Computed values

DFT (r2SCAN) gives PbSnF6 (space group R-3, rhombohedral) a field gradient Vzz (Pb) of -4.28 ×10²¹ V/m², a field gradient's asymmetry (Pb) of 0.00, a field gradient Vzz (Sn) of -1.47 ×10²¹ V/m², a field gradient's asymmetry (Sn) of 0.00, a field gradient Vzz (F) of 11.9 ×10²¹ V/m² and a field gradient's asymmetry (F) of 0.16.

DFT (r2SCAN) predicts that Y2TiPt3Al4 (space group P-4m2, tetragonal) has a mean Bader charge (Y) of 1.75 e, a mean Bader charge (Ti) of 1.02 e, a mean Bader charge (Pt) of -3.33 e and a mean Bader charge (Al) of 1.37 e.

MACE-MPA-0 (machine-learned potential) predicts that Ti3MoIr2 (space group Cmmm, orthorhombic) (+0.5% (001) biaxial strain) has a volume of 15.2 Å³ per atom.

WC predicts that a neutral Ni vacancy (site 2 of 2) in LiNiF3 (space group R-3, rhombohedral) (pure-element reservoirs, 40-atom supercell) (remark: doubtful: it includes the strain energy of another functional's geometry) has a formation energy of 2.52 eV.